Calculated properties

Task: estimate the r2SCAN+U result for NaTiSi₂O₆ (No. 2) (T/K = 600).
Answer: lattice thermal conductivity 3.4 W/(m K), isotopically pure lattice thermal conductivity 3.4 W/(m K), lattice thermal conductivity in 100 nm grains 3.0 W/(m K), lattice thermal diffusivity 1.0 mm²/s, isochoric heat capacity 3.29 MJ/(m³ K) and heat capacity weighted anharmonic linewidth percent of frequency 3.7

Task: estimate the r2SCAN+rVV10 result for AgAlSnSe4 (I-4) (at 300 K).
Answer: lattice thermal conductivity (a) 1.9 W/(m K), lattice thermal conductivity (b) 1.9 W/(m K) and lattice thermal conductivity (c) 2.1 W/(m K)

Q: What does DFT-r2SCAN give for Cu3Au-type Mn₃Ge (T/K = 300) (remark: metallic, and in good metals electrons carry most of the heat; the lattice part leaves out scattering by electrons, so may be too high)?
A: The lattice thermal conductivity is 17 W/(m K), the isotopically pure lattice thermal conductivity is 18 W/(m K), the lattice thermal conductivity in 100 nm grains is 14 W/(m K), the lattice thermal diffusivity is 6.2 mm²/s, the isochoric heat capacity is 2.80 MJ/(m³ K) and the heat capacity weighted anharmonic linewidth percent of frequency is 0.75.

Q: What does DFT-r2SCAN give for Sn₃Ge (No. 115) (T/K = 600) (remark: metallic, and in good metals electrons carry most of the heat; by PBEsol + spin-orbit coupling, their part is 32 W/(m K) at 300 K; the lattice part leaves out scattering by electrons, so may be too high)?
A: The lattice thermal conductivity (a) is 8.4 W/(m K), the lattice thermal conductivity (b) is 8.4 W/(m K) and the lattice thermal conductivity (c) is 7.4 W/(m K).

Task: estimate the r2SCAN+U result for MnPtAsO₆ (No. 15) (T/K = 300).
Answer: lattice thermal conductivity (a) 17 W/(m K), lattice thermal conductivity (b) 16 W/(m K) and lattice thermal conductivity (c) 5.5 W/(m K)

Q: What does DFT-r2SCAN give for HoMoO4F (P21/c) (at 600 K)?
A: The lattice thermal conductivity (a) is 1.5 W/(m K), the lattice thermal conductivity (b) is 1.4 W/(m K) and the lattice thermal conductivity (c) is 1.7 W/(m K).

Q: What does r2SCAN+rVV10 give for RbKCd₂P₂ (No. 164) (T/K = 300)?
A: The lattice thermal conductivity is 2.1 W/(m K), the isotopically pure lattice thermal conductivity is 2.1 W/(m K), the lattice thermal conductivity in 100 nm grains is 1.7 W/(m K), the lattice thermal diffusivity is 1.5 mm²/s, the isochoric heat capacity is 1.40 MJ/(m³ K) and the heat capacity weighted anharmonic linewidth percent of frequency is 1.9.

Task: estimate the DFT-r2SCAN result for delafossite AgInO₂ (T/K = 300).
Answer: lattice thermal conductivity 21 W/(m K), isotopically pure lattice thermal conductivity 21 W/(m K), lattice thermal conductivity in 100 nm grains 11 W/(m K), lattice thermal diffusivity 9.2 mm²/s, isochoric heat capacity 2.31 MJ/(m³ K) and heat capacity weighted anharmonic linewidth percent of frequency 3.0

Task: estimate the DFT-r2SCAN result for Ba₂Zn₂As₂O (No. 12) (T/K = 300).
Answer: lattice thermal conductivity (a) 2.6 W/(m K), lattice thermal conductivity (b) 3.0 W/(m K) and lattice thermal conductivity (c) 2.0 W/(m K)

Task: estimate the r2SCAN+rVV10 result for HfGeTe₄ (No. 36) (T/K = 300).
Answer: lattice thermal conductivity (a) 6.4 W/(m K), lattice thermal conductivity (b) 0.96 W/(m K) and lattice thermal conductivity (c) 2.5 W/(m K)

Task: estimate the DFT-r2SCAN result for BaSiTeO₆ (No. 149) (T/K = 300).
Answer: lattice thermal conductivity 8.7 W/(m K), isotopically pure lattice thermal conductivity 8.8 W/(m K), lattice thermal conductivity in 100 nm grains 6.0 W/(m K), lattice thermal diffusivity 4.2 mm²/s, isochoric heat capacity 2.07 MJ/(m³ K) and heat capacity weighted anharmonic linewidth percent of frequency 1.0

Q: What does DFT-r2SCAN give for ThAgPO (No. 129) (T/K = 600) (remark: These force constants put the top of the spectrum at 499 cm⁻¹, where frozen waves give 563, so the fit is doubtful)?
A: The lattice thermal conductivity is 2.7 W/(m K), the isotopically pure lattice thermal conductivity is 2.7 W/(m K), the lattice thermal conductivity in 100 nm grains is 2.3 W/(m K), the lattice thermal diffusivity is 1.2 mm²/s, the isochoric heat capacity is 2.31 MJ/(m³ K) and the heat capacity weighted anharmonic linewidth percent of frequency is 5.3.

Task: estimate the r2SCAN+rVV10 result for RbLiCe₂S₄ (No. 63) (T/K = 600).
Answer: lattice thermal conductivity 1.3 W/(m K), isotopically pure lattice thermal conductivity 1.3 W/(m K), lattice thermal conductivity in 100 nm grains 1.0 W/(m K), lattice thermal diffusivity 0.84 mm²/s, isochoric heat capacity 1.55 MJ/(m³ K) and heat capacity weighted anharmonic linewidth percent of frequency 4.8

Task: estimate the DFT-r2SCAN result for Sr₆Co(CN₂)₂N₃ (No. 18) (T/K = 300).
Answer: lattice thermal conductivity (a) 1.4 W/(m K) and lattice thermal conductivity (b) 0.93 W/(m K)

Task: estimate the DFT-r2SCAN result for CsV₃O₈ (No. 11) (T/K = 300).
Answer: lattice thermal conductivity (a) 2.1 W/(m K), lattice thermal conductivity (b) 1.9 W/(m K) and lattice thermal conductivity (c) 0.89 W/(m K)

Task: estimate the DFT-r2SCAN result for SrIn2N2 (P63/mmc) (at 600 K).
Answer: lattice thermal conductivity (a) 7.3 W/(m K), lattice thermal conductivity (b) 7.3 W/(m K) and lattice thermal conductivity (c) 4.9 W/(m K)